Computed values

MnScW (Imma) / DFT-r2SCAN / plasma frequency 2.74 eV / rms Fermi velocity 2.52 ×10⁵ m/s / resistivity times mean free path 18.4 ×10⁻¹⁶ Ω m² / lowest plasma frequency 2.17 eV / highest plasma frequency 3.58 eV / resistivity times mean free path along best axis 12.1 ×10⁻¹⁶ Ω m²
Al$_{4}$Zn$_{5}$ (I4/mmm) / DFT-r2SCAN / plasma frequency 10.99 eV / rms Fermi velocity 15.8 ×10⁵ m/s / resistivity times mean free path 6.66 ×10⁻¹⁶ Ω m² / lowest plasma frequency 10.84 eV / highest plasma frequency 11.29 eV / resistivity times mean free path along best axis 6.29 ×10⁻¹⁶ Ω m²